crystal & space group & theory & result \\
\hline
PbCdSn$_2$S$_4$ & I4/mmm & r2SCAN & volume of the unit cell (16 atoms) 384.4 Å³ \\
Fe$_2$NiPb & F$\bar{4}$3m & vdW-DF & conventional cell volume (16 atoms) 251.6 Å³; volume per atom 15.72 Å³ \\
Mg$_2$Zn$_2$Te$_3$Se & Pm & PET-OMat-S+D3(BJ) (machine-learned potential) & unit cell volume 462.9 Å³; number of formula units Z 2 \\
La3Ir7Rh2 & R-3m & PBEsol & unit cell volume (hexagonal axes) 646.9 Å³; number of atoms in the cell 36 \\